Simulation summary

Task: estimate the r²SCAN+U result for monoclinic EuNiF<sub>5</sub> (C2/c).
Answer: effective electron mass along a* 7.5 m0

Task: estimate the r²SCAN with HSE06 band edges result for interstitial O in ScTaO4 (Pnc2) (remark: further charges may be stable).
Answer: charge-state transition level (2+/0) referenced to the VBM 1.16 eV, charge-state transition level (2+/0) under the CBM 4.08 eV, charge-state transition level (0/2-) referenced to the VBM 2.55 eV and charge-state transition level (0/2-) under the CBM 2.69 eV

Q: What does r²SCAN give for trigonal Mg<sub>2</sub>ZnSb<sub>2</sub> (P3m1)?
A: The ΔE<sub>hull</sub> is 19 meV atom⁻¹, the atomization energy per atom is 2.34 eV atom⁻¹, the density ρ is 4.81 g/cc and the energy of formation including the spin-orbit interaction is -0.345 eV atom⁻¹.

Task: estimate the r²SCAN result for Hf5Ge2Sb2 (Cmce).
Answer: magnitude of the Sb quadrupole coupling constant 89.5 MHz and highest-frequency Sb NQR line 26.0 MHz

Task: estimate the HSE result for Mg3VO4 (Cmmm).
Answer: max. abs. magnetic moment per V atom (within atomic spheres) 2.21 μ_B

Task: estimate the r²SCAN+U and HSE06 result for gillardite (Cu<sub>3</sub>Ni(OH)<sub>6</sub>Cl<sub>2</sub>).
Answer: ion-clamped dielectric constant 3.27, ε<sub>ionic</sub> 3.19, optical refractive index 1.81, linear birefringence 0.021, below-bandgap Fresnel reflectance 0.083 and electronic polarisability 19.2 Å³ per formula unit

Q: What does r²SCAN give for orthorhombic MgZnO<sub>2</sub> (Pmc2<sub>1</sub>)?
A: The root-mean-square displacement of Mg along one axis at 298 K is 0.080 Å, the root-mean-square displacement of Zn along one axis at 298 K is 0.082 Å and the root-mean-square displacement of O along one axis at 298 K is 0.081 Å.

Task: estimate the r²SCAN+U result for rhombohedral LiMn<sub>3</sub>(HSeO<sub>3</sub>)<sub>6</sub>(SeO<sub>3</sub>)<sub>2</sub> (R-3).
Answer: site-projected magnetic moment of Mn 3.34 μ_B

Task: estimate the HSEsol result for monoclinic TiSiTa<sub>2</sub>C<sub>4</sub> (P2/m) (at the lattice parameters of TiAlTa<sub>2</sub>C<sub>4</sub>).
Answer: calculated energy gap 0.00 eV

Q: What does r²SCAN with HSE06 band edges give for BaSi on a 6H-SiC(0001) substrate (remark: this method failed its lab check)?
A: The Φ<sub>Bn</sub> is 0.72 eV and the Φ<sub>Bp</sub> is 2.19 eV.

Q: What does N12 give for a Si<sub>Ge</sub> center (10-fold site) in monoclinic ZrTi<sub>6</sub>Ge<sub>4</sub> (C2/m) (1 of 12 replaced)?
A: The DOS within ~0.4 eV of E<sub>F</sub> is 1.015 states/eV per atom.

Task: estimate the r²SCAN result for ilmenite-type NaNbO<sub>3</sub> (R-3).
Answer: compression modulus 87 GPa
When NaNbO3 (Pbcm) is measured, the bulk modulus is 157.5 GPa (298 K).